compound; symmetry; method; result
Ba3Ag2Al4; C2/m; DFT (r2SCAN); "cell volume V 541.1 Å³; number of atoms in the cell 18"
L12 TiPd3; -; EAM (force field); unit cell volume (4 atoms) 62.91 Å³
Nb2B3; Cmcm; DFT-PBEsol; "unit cell volume 198.6 Å³; number of atoms in the cell 20"
BaNbNO2; P4mm; TM; "volume of the conventional unit cell (5 atoms) 72.12 Å³; volume per atom 14.42 Å³"
strontium nitride hydride (Sr2NH); R-3m; vdW-DF2; "cell volume V (hexagonal axes) 250.3 Å³; number of atoms in the cell 12"
spinel LiTi2S4; -; DFT-PBE; "conventional cell volume 1049 Å³; number of atoms in the cell 56; volume per atom 18.73 Å³"
CaCdCo6F16; I422; r²SCAN+U; cell volume (Z = 2) 541.0 Å³
Si3C; Cmcm; DFT-PBEsol; unit cell volume (Z = 4) 235.7 Å³